Simulation summary

1. Be2Zn3CdSe2Te4 (C2), -1% uniaxial strain along [100]: r2SCAN+SOC calculated min. direct gap 1.558 eV